Calculated properties

At the G0W0 from r²SCAN level, W3MoTe8 in P63/mmc (start: r²SCAN, carriers: electrons) shows an electron effective mass m* from single-shot GW along the axis of smallest mass of 0.58 mₑ, a G0W0 electron effective mass along the heaviest direction of 0.60 mₑ, an assured G0W0 electron DOS effective mass of 1.73 mₑ, a G0W0 Fermi surface complexity factor for electrons of 5 and an assured N<sub>v</sub>*K* for electrons from one-shot GW of 5.